Simulation summary

Q: What does DFT-PBE give for RhRu₃ (Pm-3m)?
A: The volume of the conventional unit cell is 55.63 Å³, the number of atoms in the cell is 4 and the volume per atom is 13.91 Å³.

Task: estimate the DFT (r2SCAN) result for Be₂Ni₃Y (P6/mmm).
Answer: unit cell volume (Z = 1) 73.02 Å³

Q: What does hybrid DFT (HSE06) give for layered perovskite distrontium ruthenate (I4/mmm)?
A: The conventional cell volume (14 atoms) is 190.7 Å³.

Q: What does DFT (r2SCAN) give for PbBeCTe (I2₁2₁2₁)?
A: The conventional cell volume is 386.7 Å³ and the number of atoms in the cell is 16.

Task: estimate the hybrid DFT (HSE06) result for CaCN2 (R-3m).
Answer: volume of the conventional unit cell (hexagonal axes, Z = 3) 175.2 Å³ and volume per atom 14.60 Å³

Task: estimate the DFT (r2SCAN) result for Ga₂RuTi₃Ge₃ (Pmmm).
Answer: unit cell volume (Z = 1) 145.4 Å³ and volume per atom 16.16 Å³

Q: What does BEEF-vdW give for Al₂InBAs₄ (Amm2)?
A: The cell volume is 363.7 Å³, the number of formula units Z is 2 and the volume per atom is 22.73 Å³.

Q: What does PET-OMat-S (machine-learned potential) give for Bi₃Sn₃Th₂ (R-3m)?
A: The unit-cell volume (hexagonal axes) is 698.3 Å³, the number of formula units Z is 3 and the volume per atom is 29.10 Å³.

Q: What does DFT-PBEsol give for PdO₂F (C222₁)?
A: The unit cell volume (Z = 4) is 182.9 Å³ and the volume per atom is 11.43 Å³.

Q: What does r²SCAN+U give for NiNa₂O₂ (Cmc2₁)?
A: The unit-cell volume (20 atoms) is 232.2 Å³.

Q: What does r²SCAN+SOC give for AlZn₂Ba₂ (C2/m)?
A: The unit cell volume is 303.3 Å³ and the number of atoms in the cell is 10.

Task: estimate the DFT (r2SCAN) result for SnAuAs (C2).
Answer: volume of the conventional unit cell (Z = 4) 302.2 Å³